compound & space group & method & highest spin moment in any atom-centred sphere [Bohr magnetons] \\
\hline
Cu1 Ni2 Ti3 & Cmmm & r2SCAN & 0.60 \\
Eu1 Pb3 & Pm-3m & r2SCAN & 6.91 \\